First-principles data

crystal, symmetry, functional, result
SnSiGe2, P3m1, DFT (PBEsol), unit cell volume (4 atoms) 99.08 Å³
MoIr3Al2, P4/mmm, DFT (PBEsol), cell volume (Z = 1) 82.46 Å³
ZrPdSi, Pnma, PET-MAD-S 1.6 (machine-learned potential), conventional cell volume 197.3 Å³; number of atoms in the cell 12
In2AlAs3, Cc, MACE-MPA-0 (machine-learned potential), volume of the unit cell (24 atoms) 656.5 Å³